Q: What does r²SCAN+rVV10 with HSE06 band edges give for a magnesium self-interstitial (Mgᵢ) in MgSe₂Zn (space group I-42d, tetragonal) (defect formation energy minimized over growth conditions)?
A: The formation energy with the Fermi level at midgap is 1.59 eV.

Q: What does r²SCAN+rVV10 give for MnS₈Ti₃ (space group R-3m, rhombohedral)?
A: The plasma frequency ω_p is 0.25 eV, the RMS Fermi velocity is 1.94 ×10⁵ m/s, the minimum plasma frequency is 0.10 eV and the maximum Drude plasma frequency is 0.29 eV.